Computed values

| Compound | Space group | Case | Method | Average screening contribution to the Cu 2p3/2 shift [eV] |
|---|---|---|---|---|
| SrCu4Sb2 | R-3m | element: Cu | r²SCAN | 0.37 |